Computed values

Cs2SF6 [#164]
functional: r2SCAN shifted to the HSE06 gap
refractive index in the long-wavelength limit: 1.67
high-frequency dielectric constant: 2.78
refractive index at 589 nm: 1.70
long-wavelength Δn: 0.012
birefringence (λ = 589 nm): 0.010
Abbe no.: 30